P4/mmm MnAl(201) on F-43m GaN(110)
functional: r2SCAN+rVV10 with HSE06 band edges
remark: this method failed a lab check: a barrier's change between two metals on one substrate
electron barrier: 1.03 eV
hole barrier: 1.98 eV